[PET-OMat-S (machine-learned potential)] PtGa (space group C2): unit-cell volume (4 atoms) = 69.81 Å³, volume per atom = 17.45 Å³
[r2SCAN] Dy6MoO12 (space group P21/c): unit-cell volume (76 atoms) = 1030 Å³
[r2SCAN] HfIn2Pt2 (space group C2/m): unit-cell volume = 201.4 Å³, number of formula units Z = 2, volume per atom = 20.14 Å³
[r2SCAN] NbVMn (space group Amm2): unit-cell volume (Z = 8) = 350.4 Å³
[OFR2] Fe2MnGa (space group Fm-3m): unit-cell volume = 177.3 Å³, number of atoms in the cell = 16
[BLYP] LaScF6 (space group Fm-3m): unit-cell volume (32 atoms) = 688.0 Å³
[r2SCAN] CrRhPt2 (space group P3121): unit-cell volume (Z = 3) = 172.2 Å³, volume per atom = 14.35 Å³
[PBEsol] WNbSi4 (space group P4/mmm): unit-cell volume = 83.46 Å³, number of formula units Z = 1
[SevenNet-0 (machine-learned potential)] LiH2OCl (space group Cmcm): unit-cell volume = 459.7 Å³, number of formula units Z = 8, volume per atom = 11.49 Å³
[MS-B86bl] GaBAl3N5 (space group Cm): unit-cell volume (20 atoms) = 195.9 Å³
[r²SCAN+rVV10] MgCd2SnSe4 (space group Imm2): unit-cell volume = 447.5 Å³, number of atoms in the cell = 16
[SevenNet-l3i5 (machine-learned potential)] TiTaRu2 (space group P4/mmm): unit-cell volume (Z = 1) = 61.33 Å³, volume per atom = 15.33 Å³
[r²SCAN+rVV10] CdInGaTe4 (space group I-4): unit-cell volume (14 atoms) = 466.8 Å³
[PBE] La2Ni5Ga5 (space group Amm2): unit-cell volume (24 atoms) = 406.8 Å³, volume per atom = 16.95 Å³
[r2SCAN] SrAl2Ge2 (space group I4/mmm): unit-cell volume = 223.7 Å³, number of atoms in the cell = 10
[r2SCAN] AgAsSe (space group Pnma): unit-cell volume = 307.3 Å³, number of formula units Z = 4
[r2SCAN] Hf3Se2 (space group I4/mmm): unit-cell volume (10 atoms) = 219.0 Å³
[r2SCAN] YHfPt4Si2 (space group P-6m2): unit-cell volume (8 atoms) = 137.7 Å³
[LDA] Hg5STe4 (space group Imm2): unit-cell volume = 637.5 Å³, number of formula units Z = 2
[r2SCAN] Bi2FeOs3O14 (space group C2/m): unit-cell volume = 520.4 Å³, number of formula units Z = 2
[B3LYP] rock-salt SrS (space group Fm-3m): unit-cell volume (Z = 4) = 227.7 Å³
[SevenNet-0 (machine-learned potential)] Ba3As2O8 (space group R-3m): unit-cell volume (hexagonal axes) = 647.6 Å³, number of formula units Z = 3
[r2SCAN] PrAgSn (space group P63mc): unit-cell volume (6 atoms) = 155.0 Å³
[vdW-DF2] tetragonal sodium thiophosphate (space group P-421c): unit-cell volume (Z = 2) = 360.3 Å³, volume per atom = 22.52 Å³
[r2SCAN] Rb2LiVS4 (space group Fddd): unit-cell volume = 1803 Å³, number of formula units Z = 8, volume per atom = 28.18 Å³
[r²SCAN-L] ZrRuCoGa (space group F-43m): unit-cell volume = 234.3 Å³, number of formula units Z = 4, volume per atom = 14.64 Å³
[PBEsol] GaAl2N2As (space group P21): unit-cell volume (12 atoms) = 165.3 Å³, volume per atom = 13.77 Å³
[HSE06] HfMoNi6 (space group P-6m2): unit-cell volume (Z = 1) = 95.95 Å³
[PBE] ilmenite-type lithium niobate: unit-cell volume (hexagonal axes, 30 atoms) = 343.3 Å³, volume per atom = 11.44 Å³
[r2SCAN] rubidium germanium chloride (RbGeCl3) (space group Amm2): unit-cell volume (20 atoms) = 584.0 Å³
[r2SCAN] BaTiMnAs2O (space group Pmmm): unit-cell volume = 118.7 Å³, number of formula units Z = 1
[SOGGA11] TiWMoCo (space group Imm2): unit-cell volume (Z = 2) = 119.9 Å³